First-principles data

HfZr2TiO8 [#6]
functional: MACE-MPA-0 (machine-learned potential)
cell volume: 246.4 Å³
number of formula units Z: 1
volume per atom: 20.53 Å³